Computed values

According to DFT (r2SCAN), Ti₂Ga (space group I4/mmm, tetragonal) has a calculated band gap of 0.0 eV.
At the DFT (r2SCAN) level, NaSr₃NbO₆ (space group R3̄c, rhombohedral) shows an electron effective mass in the ab plane of 2.0 m_0 and an effective mass of electrons along the crystallographic c axis of 1.2 m_0.
According to DFT-PBEsol, CsCoS₂ (space group Immm, orthorhombic) (-2.25% (100) biaxial strain, out-of-plane dimension fixed) has a net magnetization of 0.1 μB/atom.
At the r²SCAN + spin-orbit coupling level, electrons in the conduction band of Bi₂Cu₂O₂SeS (space group P4mm, tetragonal) (remark: The undoped crystal's own electrons and holes change the coefficient by 10 μV/K or more up to 10¹⁹ per cm³ at 600 K and up to 10¹⁹ at 900 K, and the second set's often at heavier doping and lower temperature too. Those values hang on the gap, and on giving electrons and holes the same relaxation time. r2SCAN usually makes a gap too narrow. HSE06 gives these bands a gap of 0.82 eV) shows a thermopower S with 1e+18 carriers/cm³ at 300 K of -321 μV K⁻¹, a thermopower S with 1e+19 carriers/cm³ at 300 K of -152 μV K⁻¹ and a thermopower S with 1e+20 carriers/cm³ at 300 K of -73 μV K⁻¹.